DFT results

Calculations on Al1 Ge3 La2 Zn4 in P-4m2 with r2SCAN meta-GGA yield a unit cell volume of 196.9 Å³, a number of atoms in the cell of 10 and a volume per atom of 19.69 Å³. Calculations on YAuGe in P63mc with r2SCAN meta-GGA yield a unit cell volume of 125.6 Å³ and a number of formula units Z of 2. With PET-MAD-S 1.6 (machine-learned potential), we obtain for Al1 O4 Ta1 in P2/c a unit cell volume of 120.6 Å³ and a number of atoms in the cell of 12. Calculations on Cs2 F6 Pt1 in Fm-3m with PET-OMat-S (machine-learned potential) yield a unit cell volume of 791.6 Å³ and a number of atoms in the cell of 36. Calculations on Al2 Ru3 Ta1 Ti4 in P4mm with MACE-MPA-0 (machine-learned potential) yield a unit cell volume (Z = 1) of 154.0 Å³. Calculations on Ge2 Pd2 U1 in I4/mmm with r2SCAN meta-GGA yield a unit cell volume of 185.2 Å³, a number of formula units Z of 2 and a volume per atom of 18.52 Å³. Calculations on O1 Pb1 in Pnma with DFT-LDA (remark: doubtful) yield a unit cell volume (Z = 4) of 142.8 Å³. With DFT-LDA, we obtain for RuGe in Pm-3m a unit cell volume (Z = 1) of 26.55 Å³ and a volume per atom of 13.27 Å³. With r²SCAN+rVV10, we obtain for Be2Ge2SbP3 in C2 a unit cell volume of 305.6 Å³ and a number of atoms in the cell of 16. Calculations on HoPd2In in Fm-3m with r2SCAN meta-GGA yield a unit cell volume of 303.7 Å³ and a number of formula units Z of 4. With EAM (force field), we obtain for Al1 Co3 Ti2 in Cmmm a unit cell volume of 167.6 Å³ and a number of atoms in the cell of 12. With r²SCAN+rVV10, we obtain for Ag4 Ba1 Sb2 Sn2 in I4/mmm a unit cell volume (Z = 2) of 443.2 Å³. With AM05, we obtain for Ir1 Ru1 Sc2 in P4/mmm a unit cell volume of 63.97 Å³, a number of atoms in the cell of 4 and a volume per atom of 15.99 Å³. With r2SCAN meta-GGA, we obtain for H6 Li1 Mg1 Rh1 in P-43m a unit cell volume of 289.1 Å³ and a number of atoms in the cell of 36. Calculations on Cr1 F6 Zn1 in R-3 with r²SCAN+U yield a unit cell volume (hexagonal axes, Z = 3) of 286.3 Å³. With DFT (PBEsol), we obtain for O2 S1 Se1 Sr2 in Cc (remark: doubtful: the cells may differ in a second way, such as a distortion that only some of them made, so their differences needn't come from the stated change) a unit cell volume (48 atoms) of 1004 Å³.